Simulation summary

Task: estimate the r2SCAN+SOC result for AgCu2PSe4 in I-42m (remark: The undoped crystal's own electrons and holes change the coefficient by 10 μV/K or more up to 10¹⁸ per cm³ at 600 K and up to 10¹⁹ at 900 K, and the second set's often at heavier doping and lower temperature too. Those values, of which some even have their sign reversed, hang on the gap, and on giving electrons and holes the same relaxation time. r2SCAN usually makes a gap too narrow. HSE06 gives these bands a gap of 1.22 eV).
Answer: undoped conductivity over relaxation time (300 K) 5.5e-05 ×10¹⁸ per Ω m s, undoped conductivity over relaxation time (600 K) 0.027 ×10¹⁸ per Ω m s and undoped conductivity over relaxation time (900 K) 0.27 ×10¹⁸ per Ω m s

Q: What does DFT-r2SCAN give for a (1 1 1)-oriented Heusler MgNi2In surface (non-spin-polarized)?
A: The surface energy is 1.51 J/m².

Task: estimate the r2SCAN+rVV10 result for Pb2GeBr6 in P-31m.
Answer: energy above hull 40 meV/atom, cohesive energy 2.98 eV/atom, density 5.36 g/cm³ and formation energy with spin-orbit coupling -0.787 eV/atom

Q: What does DFT-r2SCAN give for a Pt2Si/Cd2SeTe (001) Schottky junction?
A: The interface energy is 1.03 J/m².

Task: estimate the r2SCAN+rVV10 shifted to the HSE06 gap result for LiAgYCl5 in C2/c.
Answer: refractive index at long wavelengths 1.77, electronic permittivity 3.13, refractive index at 589 nm 1.80, birefringence at long wavelengths 0.050, birefringence at 589 nm 0.054 and Abbe number 39

Q: What does DFT-r2SCAN give for the (010) surface of RhGa3 in Cmcm (ending in Ga over 2 Ga)?
A: The outer atoms move out from slab middle (Ga) is -0.17 Å.

Task: estimate the DFT-r2SCAN result for Ba2H2O2ClBr in P3m1.
Answer: lowest optical phonon at the zone centre (negative if imaginary) 26.73 cm⁻¹

Task: estimate the DFT-r2SCAN result for HoHSe in P-6m2.
Answer: electron Frohlich coupling 0.514, electron polaron binding 24 meV, electron polaron mass 0.28 m_e, hole Frohlich coupling 0.508, hole polaron binding 24 meV and hole polaron mass 0.25 m_e